First-principles data

Task: estimate the GGA-PBEsol result for TiNb2Cd (space group P42/mmc).
Answer: DOS near EF (about ±0.4 eV) 1.243 states/eV per atom

Task: estimate the GGA-PBEsol result for Ni5SnAs2 (space group Immm, orthorhombic).
Answer: average volume per atom 13 Å^3/atom

Q: What does r2SCAN meta-GGA give for TaMoMn2 (space group Fm-3m, cubic)?
A: The average volume per atom is 14 Å^3/atom.

Task: estimate the HSE06 hybrid DFT result for the (10-10) face of Mg2SiO4 (space group P-3m1, trigonal) (terminated by a half-occupied layer of Mg over 2 O, from the bulk band edges).
Answer: surface IP 6.0 eV

Task: estimate the rev-vdW-DF2 result for BSe (space group Fmm2).
Answer: average volume per atom 17 Å^3/atom

Q: What does HLE16 give for RbMgCrBr6 (space group P312)?
A: The net magnetization is 0.3 μB per atom.

Task: estimate the SevenNet-l3i5 (machine-learned potential) result for MoCoRhAl3 (space group Pmma, orthorhombic) (periodic 2/2 multilayer).
Answer: incompressibility 185 GPa

Q: What does G0W0 from r2SCAN give for Hf3Ge (space group P42/n, tetragonal)?
A: The G0W0 electron lifetime at 2 eV is 4.7 fs, the G0W0 electron inelastic mean free path at 2 eV is 0.8 nm, the G0W0 electron inelastic mean free path at 5 eV is 0.2 nm, the τh at 2 eV (G₀W₀) is 2.8 fs and the G0W0 hole inelastic mean free path at 2 eV is 0.4 nm.

Task: estimate the PET-OMat-S (machine-learned potential) result for OsPdAs (space group F-43m, cubic).
Answer: average volume per atom 16 Å^3/atom

Task: estimate the HSEsol, of the electrons alone, at long wavelengths result for Ba3Al2As4 (space group Pnma, orthorhombic).
Answer: Δn 0.103 and index of refraction (n) 2.905

Task: estimate the r2SCAN+rVV10 result for Co3PdSe8 (space group C2/m, monoclinic).
Answer: product of resistivity and electron mean free path along the least favourable axis 25.4 ×10⁻¹⁶ Ω m²

Q: What does r2SCAN, for the best-conducting or the mean polarisation give for Y3Si5 (space group P-62c) (remark: above a zero of ε1 at 0.57 eV that is too damped to count)?
A: The ħω_p of the lowest plasmon (most conductive polarisation or polarisation average) is 15.66 eV.

Q: What does r2SCAN+rVV10 give for amorphous As15Ge25Te60 (remark: a learned potential made the glass)?
A: The volumetric mass density is 5.33 g/cm^3.

Task: estimate the GGA-PBEsol result for Li2NiSi2 (space group P-3m1).
Answer: formation energy -0.4 eV/atom

Q: What does HSE06 + SOC give for holes in the valence band of BaHf(BO3)2 (space group R-3c, rhombohedral)?
A: The peak τ-scaled power factor σS²/τ at room temperature is 8.7 ×10¹⁰ W/(m K² s), the peak τ-scaled power factor σS²/τ at 600 K is 19 ×10¹⁰ W/(m K² s) and the peak τ-scaled power factor σS²/τ at 900 K is 26 ×10¹⁰ W/(m K² s).

Q: What does rVV10 give for In3GaSe2S2 (space group R3m, rhombohedral) (+3% strain along [11-20], no Poisson relaxation)?
A: The E(ε) − E(0) is 5.219 meV atom⁻¹ and the uniaxial stress σ (positive in tension) is 1.954 GPa.

Q: What does r2SCAN+rVV10 give for a Fd-3m LaMg2(111)/Pnma Sr2Si(100) junction (remark: this method failed a lab check: work of separation)?
A: The interface separation energy is 0.93 J m-2.

Task: estimate the r2SCAN meta-GGA result for Mn2FeAl8 (space group Cmcm, orthorhombic).
Answer: crystal density 4.01 g/cm^3, decomposition energy ΔEd (compound minus competing phases) 46 meV atom⁻¹, E_coh 3.81 eV/atom and density of states at the Fermi level 0.31 per eV per atom

Task: estimate the r2SCAN meta-GGA result for Sm2Mn2Fe15 (space group R-3m).
Answer: crystal density 7.68 g/cm^3

Task: estimate the r2SCAN+rVV10 result for K2TiTeS2 (space group Cmcm, orthorhombic).
Answer: S NQCC (absolute value) 2.37 MHz and highest NQR transition frequency for S 1.25 MHz

Q: What does HSE06 hybrid DFT give for CsAg7S4 (space group P4/n, tetragonal)?
A: The calculated lowest direct bandgap is 1.35 eV and the calculated E_gap with SO coupling is 1.35 eV.

Q: What does r2SCAN+rVV10 with HSE06 band edges give for the Pnma SrCaGe(100)/F-43m ZnTe(110) heterointerface?
A: The valence band offset Ev(SrCaGe) − Ev(ZnTe) is 0.71 eV and the conduction band offset Ec(SrCaGe) − Ec(ZnTe) is -0.46 eV.

Q: What does r2SCAN+rVV10 give for Ge2Bi5 (space group P2/m, monoclinic)?
A: The average volume per atom is 32 Å^3/atom.

Task: estimate the r2SCAN meta-GGA result for TaWMo6 (space group P4/mmm, tetragonal).
Answer: product of resistivity and electron mean free path along the least favourable axis 11.7 ×10⁻¹⁶ Ω m²